Simulation summary

* hexagonal AgF (silver fluoride) (P63/mmc), conduction-band electrons: HSE06+SOC largest ratio of power factor to scattering time at 300 K 2.8 ×10¹⁰ W/(m K² s), largest ratio of power factor to scattering time at 600 K 7.8 ×10¹⁰ W/(m K² s), largest ratio of power factor to scattering time at 900 K 14 ×10¹⁰ W/(m K² s)
* monoclinic CaMg5Se6 (calcium magnesium selenide) (C2/m), conduction-band electrons: HSE06+SOC maximum power factor per unit relaxation time (PF/τ) for Seebeck magnitudes ≥ 100 μV/K at 300 K 6.3 ×10¹⁰ W/(m K² s)
* rhombohedral B2 O6 Sr3 (R-3c), conduction-band electrons: r2SCAN+SOC largest ratio of power factor to scattering time at 300 K 3.0 ×10¹⁰ W/(m K² s), largest ratio of power factor to scattering time at 600 K 8.1 ×10¹⁰ W/(m K² s), largest ratio of power factor to scattering time at 900 K 15 ×10¹⁰ W/(m K² s)
* tetragonal Sr2RhTaO6 (strontium rhodium tantalum oxide) (I4/m), conduction-band electrons: HSE06+SOC maximum power factor per unit relaxation time (PF/τ) for Seebeck magnitudes ≥ 100 μV/K at 600 K 35 ×10¹⁰ W/(m K² s)
* monoclinic As2 Au1 La2 O1 (C2/m), hole transport: HSE06+SOC largest ratio of power factor to scattering time at 300 K 4.9 ×10¹⁰ W/(m K² s), largest ratio of power factor to scattering time at 600 K 13 ×10¹⁰ W/(m K² s), largest ratio of power factor to scattering time at 900 K 19 ×10¹⁰ W/(m K² s)
* orthorhombic Hg1 O4 S1 (Pmn21), conduction-band electrons: r2SCAN+SOC largest ratio of power factor to scattering time at 300 K 2.6 ×10¹⁰ W/(m K² s), largest ratio of power factor to scattering time at 600 K 7.2 ×10¹⁰ W/(m K² s), largest ratio of power factor to scattering time at 900 K 13 ×10¹⁰ W/(m K² s)
* rhombohedral PtS2 (platinum sulfide) (R-3m), conduction-band electrons: HSE06+SOC largest ratio of power factor to scattering time at 300 K 28 ×10¹⁰ W/(m K² s), largest ratio of power factor to scattering time at 600 K 90 ×10¹⁰ W/(m K² s), largest ratio of power factor to scattering time at 900 K 140 ×10¹⁰ W/(m K² s)
* SbS2 (C2/m), electrons: HSE06+SOC maximum power factor per unit relaxation time (PF/τ) for Seebeck magnitudes ≥ 100 μV/K at 300 K 11 ×10¹⁰ W/(m K² s)
* triclinic B4 La2 O9 (P-1), conduction-band electrons: r2SCAN+SOC (remark: The electrons are so heavy that they may hop rather than move in bands, which the calculation assumes) largest ratio of power factor to scattering time at 300 K 2.8 ×10¹⁰ W/(m K² s), largest ratio of power factor to scattering time at 600 K 2.0 ×10¹⁰ W/(m K² s), largest ratio of power factor to scattering time at 900 K 1.5 ×10¹⁰ W/(m K² s)
* cubic Cu3 O4 P1 (P-43m), conduction-band electrons: HSE06+SOC largest ratio of power factor to scattering time at 300 K 2.8 ×10¹⁰ W/(m K² s), largest ratio of power factor to scattering time at 600 K 7.9 ×10¹⁰ W/(m K² s), largest ratio of power factor to scattering time at 900 K 14 ×10¹⁰ W/(m K² s)
* Rb2Mg(H2P2O7)2·2H2O (P-1), electrons: r2SCAN+SOC largest ratio of power factor to scattering time at 300 K 3.0 ×10¹⁰ W/(m K² s), largest ratio of power factor to scattering time at 600 K 8.4 ×10¹⁰ W/(m K² s), largest ratio of power factor to scattering time at 900 K 15 ×10¹⁰ W/(m K² s)
* tetragonal GaAlSb2 (gallium aluminum antimonide) (I-42d), conduction-band electrons: HSE06+SOC maximum power factor per unit relaxation time (PF/τ) for Seebeck magnitudes ≥ 100 μV/K at 300 K 22 ×10¹⁰ W/(m K² s)
* tetragonal NaMgAs (sodium magnesium arsenide) (P4/nmm), conduction-band electrons: HSE06+SOC largest ratio of power factor to scattering time at 300 K 3.2 ×10¹⁰ W/(m K² s), largest ratio of power factor to scattering time at 600 K 14 ×10¹⁰ W/(m K² s), largest ratio of power factor to scattering time at 900 K 32 ×10¹⁰ W/(m K² s)
* tetragonal BiOI, conduction-band electrons: HSE06+SOC maximum power factor per unit relaxation time (PF/τ) for Seebeck magnitudes ≥ 100 μV/K at 900 K 17 ×10¹⁰ W/(m K² s)
* tetragonal Ag2 K1 P1 S4 (I-42m), conduction-band electrons: r2SCAN+SOC maximum power factor per unit relaxation time (PF/τ) for Seebeck magnitudes ≥ 100 μV/K at 600 K 5.7 ×10¹⁰ W/(m K² s), maximum power factor per unit relaxation time (PF/τ) for Seebeck magnitudes ≥ 100 μV/K at 900 K 14 ×10¹⁰ W/(m K² s)
* monoclinic F1 O4 Sb3 (P21/c), hole transport: r2SCAN+SOC largest ratio of power factor to scattering time at 300 K 4.7 ×10¹⁰ W/(m K² s), largest ratio of power factor to scattering time at 600 K 10 ×10¹⁰ W/(m K² s), largest ratio of power factor to scattering time at 900 K 16 ×10¹⁰ W/(m K² s)
* Ag2MgSiTe4 (I-42m), electrons: HSE06+SOC largest ratio of power factor to scattering time at 300 K 5.2 ×10¹⁰ W/(m K² s), largest ratio of power factor to scattering time at 600 K 16 ×10¹⁰ W/(m K² s), largest ratio of power factor to scattering time at 900 K 29 ×10¹⁰ W/(m K² s)
* Cd2SnSiAs4 (I-4), electrons: HSE06+SOC largest ratio of power factor to scattering time at 300 K 0.96 ×10¹⁰ W/(m K² s), largest ratio of power factor to scattering time at 600 K 2.6 ×10¹⁰ W/(m K² s), largest ratio of power factor to scattering time at 900 K 6.5 ×10¹⁰ W/(m K² s)
* Gd2S3-type Y2O3, hole transport: r2SCAN+SOC largest ratio of power factor to scattering time at 300 K 27 ×10¹⁰ W/(m K² s), largest ratio of power factor to scattering time at 600 K 34 ×10¹⁰ W/(m K² s), largest ratio of power factor to scattering time at 900 K 36 ×10¹⁰ W/(m K² s)
* BeGeAs2 (I-42d), electrons: r2SCAN+SOC (remark: The undoped crystal's own electrons and holes change the coefficient by 10 μV/K or more up to 10¹⁸ per cm³ at 900 K, and the second set's often at heavier doping and lower temperature too. Those values hang on the gap, and on giving electrons and holes the same relaxation time. r2SCAN usually makes a gap too narrow. HSE06 gives these bands a gap of 1.19 eV) maximum power factor per unit relaxation time (PF/τ) for Seebeck magnitudes ≥ 100 μV/K at 300 K 4.8 ×10¹⁰ W/(m K² s), maximum power factor per unit relaxation time (PF/τ) for Seebeck magnitudes ≥ 100 μV/K at 600 K 25 ×10¹⁰ W/(m K² s)
* CdZnTeSe (I212121), electrons: HSE06+SOC largest ratio of power factor to scattering time at 300 K 1.4 ×10¹⁰ W/(m K² s), largest ratio of power factor to scattering time at 600 K 3.7 ×10¹⁰ W/(m K² s), largest ratio of power factor to scattering time at 900 K 6.7 ×10¹⁰ W/(m K² s)
* monoclinic Cu2 Hg1 S3 Sn1 Te1 (Cm), hole transport: r2SCAN+SOC (remark: The undoped crystal's own electrons and holes change the coefficient by 10 μV/K or more up to 10¹⁹ per cm³ at 300 K, up to 10²⁰ at 600 K and up to 10²⁰ at 900 K, and the second set's often at heavier doping and lower temperature too. Those values, of which some even have their sign reversed, hang on the gap, and on giving electrons and holes the same relaxation time. r2SCAN usually makes a gap too narrow. HSE06 gives these bands a gap of 0.51 eV) maximum power factor per unit relaxation time (PF/τ) for Seebeck magnitudes ≥ 100 μV/K at 300 K 12 ×10¹⁰ W/(m K² s)
* maldonite (Au2Bi), conduction-band electrons: r2SCAN+SOC (remark: The undoped crystal's own electrons and holes change the coefficient by 10 μV/K or more up to 10²¹ per cm³ at 300 K, up to 10²¹ at 600 K and up to 10²¹ at 900 K, and the second set's often at heavier doping and lower temperature too. Those values hang on the overlap, and on giving electrons and holes the same relaxation time. r2SCAN can close a real gap) largest ratio of power factor to scattering time at 300 K 0.059 ×10¹⁰ W/(m K² s), largest ratio of power factor to scattering time at 600 K 0.45 ×10¹⁰ W/(m K² s), largest ratio of power factor to scattering time at 900 K 1.8 ×10¹⁰ W/(m K² s)
* beta-LiAsSe2, hole transport: HSE06+SOC largest ratio of power factor to scattering time at 300 K 15 ×10¹⁰ W/(m K² s), largest ratio of power factor to scattering time at 600 K 33 ×10¹⁰ W/(m K² s), largest ratio of power factor to scattering time at 900 K 47 ×10¹⁰ W/(m K² s)
* rhombohedral Br4 O1 Rb6 (R-3c), hole transport: r2SCAN+SOC (remark: The holes are so heavy that they may hop rather than move in bands, which the calculation assumes) largest ratio of power factor to scattering time at 300 K 1.2 ×10¹⁰ W/(m K² s), largest ratio of power factor to scattering time at 600 K 0.70 ×10¹⁰ W/(m K² s), largest ratio of power factor to scattering time at 900 K 0.48 ×10¹⁰ W/(m K² s)
* rhombohedral Al1 As1 Ga1 P1 (R3m), conduction-band electrons: r2SCAN+SOC largest ratio of power factor to scattering time at 300 K 14 ×10¹⁰ W/(m K² s), largest ratio of power factor to scattering time at 600 K 52 ×10¹⁰ W/(m K² s), largest ratio of power factor to scattering time at 900 K 100 ×10¹⁰ W/(m K² s)
* CaB2S3O13 (P21/m), holes: HSE06+SOC (remark: The holes are so heavy that they may hop rather than move in bands, which the calculation assumes) largest ratio of power factor to scattering time at 300 K 7.9 ×10¹⁰ W/(m K² s)
* monoclinic CaZnAs (calcium zinc arsenide) (C2/m), hole transport: HSE06+SOC largest ratio of power factor to scattering time at 300 K 6.1 ×10¹⁰ W/(m K² s), largest ratio of power factor to scattering time at 600 K 18 ×10¹⁰ W/(m K² s), largest ratio of power factor to scattering time at 900 K 31 ×10¹⁰ W/(m K² s)
* monoclinic Ru2 S3 Se1 (P21), hole transport: r2SCAN+SOC (remark: The undoped crystal's own electrons and holes change the coefficient by 10 μV/K or more up to 10¹⁸ per cm³ at 600 K and up to 10²⁰ at 900 K, and the second set's often at heavier doping and lower temperature too. Those values, of which some even have their sign reversed, hang on the gap, and on giving electrons and holes the same relaxation time. r2SCAN usually makes a gap too narrow. HSE06 gives these bands a gap of 1.45 eV) largest ratio of power factor to scattering time at 300 K 33 ×10¹⁰ W/(m K² s), largest ratio of power factor to scattering time at 600 K 49 ×10¹⁰ W/(m K² s), largest ratio of power factor to scattering time at 900 K 55 ×10¹⁰ W/(m K² s)
* monoclinic Au1 Nb1 O8 P2 (C2/m), hole transport: HSE06+SOC (remark: The holes are so heavy that they may hop rather than move in bands, which the calculation assumes) largest ratio of power factor to scattering time at 300 K 6.0 ×10¹⁰ W/(m K² s), largest ratio of power factor to scattering time at 600 K 4.8 ×10¹⁰ W/(m K² s), largest ratio of power factor to scattering time at 900 K 3.7 ×10¹⁰ W/(m K² s)
* orthorhombic-I HfO2 (Pbca), holes: r2SCAN+SOC largest ratio of power factor to scattering time at 300 K 15 ×10¹⁰ W/(m K² s), largest ratio of power factor to scattering time at 600 K 35 ×10¹⁰ W/(m K² s), largest ratio of power factor to scattering time at 900 K 44 ×10¹⁰ W/(m K² s)
* MgZrO3 (R-3), electrons: r2SCAN+SOC largest ratio of power factor to scattering time at 300 K 30 ×10¹⁰ W/(m K² s), largest ratio of power factor to scattering time at 600 K 35 ×10¹⁰ W/(m K² s), largest ratio of power factor to scattering time at 900 K 36 ×10¹⁰ W/(m K² s)